First-principles data

We ran DFT-r2SCAN on Cs₂TlInBr₄ in P2/m, monoclinic and found that its cell volume (Z = 1) is 340.4 Å³.
When Fe₅SiB₂ in I4/mcm, tetragonal is calculated with DFT-r2SCAN, the cell volume is 314.9 Å³, the number of atoms in the cell is 32 and the volume per atom is 9.840 Å³.
We ran r2SCAN+rVV10 on RhCu3Al4 in P4/mmm and found that its cell volume is 103.5 Å³, its number of atoms in the cell is 8 and its volume per atom is 12.93 Å³.
When La3P2S in Immm is calculated with DFT-r2SCAN, the cell volume (Z = 2) is 325.5 Å³.
When CaTiSnO5 in C2/c is calculated with MACE-MPA-0 (machine-learned potential) (remark: doubtful: it relaxed to a cell whose proportions differ from the given one's by over 8%), the cell volume is 465.1 Å³, the number of formula units Z is 4 and the volume per atom is 14.54 Å³.
We ran DFT-PBEsol on SrAu₂O₄ in I4₁/a, tetragonal and found that its cell volume (Z = 4) is 387.3 Å³.
When InAl2Sb3 in Cm is calculated with DFT-PBEsol, the cell volume is 742.8 Å³, the number of formula units Z is 4 and the volume per atom is 30.95 Å³.
When Ag₂HgSiSe₄ in I4̄2m, tetragonal is calculated with DFT-r2SCAN, the cell volume (Z = 2) is 413.9 Å³ and the volume per atom is 25.87 Å³.
We ran DFT-r2SCAN on Sr₄Al₆MoO₁₆ in I4̄m2, tetragonal and found that its cell volume is 849.4 Å³ and its number of atoms in the cell is 54.
We ran rVV10 on CSi₂O₆ in C2, monoclinic and found that its cell volume (Z = 2) is 187.6 Å³ and its volume per atom is 10.42 Å³.
We ran PBE+U on CdNi₂S₂O₁₀ in Fddd, orthorhombic and found that its cell volume is 1352 Å³ and its number of atoms in the cell is 120.
When CdI2-type zirconium(IV) selenide is calculated with DFT-PBE, the cell volume (Z = 1) is 86.37 Å³.
We ran optB86b-vdW on WMoSiGe3 in Amm2 and found that its cell volume is 179.2 Å³ and its number of atoms in the cell is 12.
When ZrInZn₂ in P4/mmm, tetragonal is calculated with DFT-HSE06, the cell volume is 73.47 Å³ and the number of formula units Z is 1.
We ran MEAM (force field) on PdNi in C2/m, monoclinic and found that its cell volume is 104.6 Å³, its number of formula units Z is 4 and its volume per atom is 13.08 Å³.
When Hf4VMoN4 in Cm is calculated with DFT-PBEsol, the cell volume is 249.8 Å³, the number of formula units Z is 2 and the volume per atom is 12.49 Å³.
When ZrTa₂C₂ in R3̄m, rhombohedral is calculated with DFT-PBEsol, the cell volume (hexagonal axes) is 198.8 Å³, the number of atoms in the cell is 15 and the volume per atom is 13.25 Å³.
When KNi₂S₂ in I4/mmm, tetragonal is calculated with DFT-r2SCAN, the cell volume is 180.2 Å³ and the number of formula units Z is 2.
When AlGe₂AsO₈ in Cmmm, orthorhombic is calculated with r2SCAN+rVV10, the cell volume (Z = 2) is 217.7 Å³.
We ran DFT-r2SCAN on Pt₁₂ZnSn₃ in P4/mmm, tetragonal and found that its cell volume is 254.6 Å³, its number of atoms in the cell is 16 and its volume per atom is 15.91 Å³.
We ran DFT-r2SCAN on Ti₇O₁₃ in C2/m, monoclinic and found that its cell volume is 445.2 Å³ and its number of atoms in the cell is 40.
We ran r2SCAN+U+rVV10 on TlCu₂TcCl₈ in P1̄, triclinic and found that its cell volume (12 atoms) is 292.7 Å³.
When lead bromoiodide in Pnma, orthorhombic is calculated with r2SCAN+rVV10, the cell volume is 403.7 Å³ and the number of atoms in the cell is 12.
We ran DFT-PBEsol on Ca₃MnBi₂O₉ in P3̄m1, trigonal and found that its cell volume is 206.0 Å³, its number of atoms in the cell is 15 and its volume per atom is 13.73 Å³.
When CsNaSnO₃ in Cmcm, orthorhombic is calculated with r2SCAN+rVV10, the cell volume is 405.6 Å³, the number of formula units Z is 4 and the volume per atom is 16.90 Å³.
When Ti6TaAl5 in Cmmm is calculated with DFT-r2SCAN, the cell volume (Z = 2) is 390.4 Å³.
We ran SevenNet-l3i5 (machine-learned potential) on Zn₂Hg₂S₃Se in Pm, monoclinic and found that its cell volume is 193.5 Å³, its number of formula units Z is 1 and its volume per atom is 24.19 Å³.
When hexagonal lanthanum sesquioxide in P3̄m1, trigonal is calculated with PBE+D3(BJ)-ATM, the cell volume (Z = 1) is 81.52 Å³ and the volume per atom is 16.30 Å³.
We ran SevenNet-l3i5 (machine-learned potential) on Zr4AuIn3 in P4/mmm and found that its cell volume (Z = 1) is 174.6 Å³.
We ran rev-vdW-DF2 on GePb₂C₂ in R3m, rhombohedral and found that its cell volume (hexagonal axes, 30 atoms) is 561.8 Å³.
When SnGe₃RuP₄ in P1, triclinic is calculated with DFT-HSE06, the cell volume (Z = 1) is 170.2 Å³.
When BaPtBi₂ in Cmcm, orthorhombic is calculated with r2SCAN+rVV10, the cell volume (16 atoms) is 488.6 Å³.